First-principles data

DFT (r2SCAN) gives ScB12 on Ge(110) an interface energy of 1.16 J/m².

r²SCAN+rVV10 gives C16H16N2O2S (No. 2) a nearest neighbours (H–N) of 1.02 Å, a nearest neighbours (C–H) of 1.08 Å, a nearest neighbours (C–O) of 1.24 Å, a nearest neighbours (C–N) of 1.34 Å, a nearest neighbours (C–C) of 1.38 Å and a nearest neighbours (C–S) of 1.67 Å.

hybrid DFT (HSE06) predicts that a (001) slab of ZnH2Se2O8 (No. 14) (O-terminated, with H, O (out of SeO), Se (out of SeO), O and O beneath, from the bulk band edges) has a surface ionization energy of 9.54 eV.

r²SCAN+rVV10 predicts that ordered CaTe0.5Se0.5 (No. 166) (calculated at 600 K) has a median free path (heat carriers) of 16 nm, a median speed (heat carriers) of 2.2 km/s and a median lifetime (heat carriers) of 7.6 ps.

mBEEF predicts that YScIn6 (No. 123) has a density of states within about 0.2 eV of the Fermi level of 0.427 states/eV per atom.

DFT (r2SCAN) gives FeTh2Se5 (C2/c) a mean phonon frequency (Fe) of 122 cm-1, a mean phonon frequency (Th) of 89 cm-1 and a mean phonon frequency (Se) of 139 cm-1.

hybrid DFT (HSE06) predicts that F on C's site next to interstitial F in 4H-SiC (P63mc) (remark: at or just beyond a band edge in HSE06) has a transition level above valence band (0/-1) of 3.20 eV and a transition level below conduction band (0/-1) of -0.06 eV.

r²SCAN+rVV10 predicts that Cs2HgSe2 (No. 55) has an electron density of states mass of 0.56 m_e, an effective density of conduction states at 300 K of 1.1e+19 per cm³, a distance to the next conduction band of 0.67 eV, a hole mass of 3.8 m_e, a hole density of states mass of 7.4 m_e and an effective density of valence states at 300 K of 5.1e+20 per cm³.

DFT (r2SCAN) predicts that Ni2IrPd (No. 47) has a states at the Fermi level of 0.91 per eV per atom.

r²SCAN+U gives Bi2CoPdO6 (P21/c) (remark: without LO-TO splitting) a highest zone-center phonon frequency of 559 cm-1.

r²SCAN+rVV10 predicts that Fm-3m ThN(100) on F-43m ZnSe(100) has a shortest distance across of 2.89 Å and an interface dipole of -1.36 eV.

DFT (r2SCAN) predicts that Mn3Rh (No. 139) has a net magnetic moment of 0.05 μB/atom.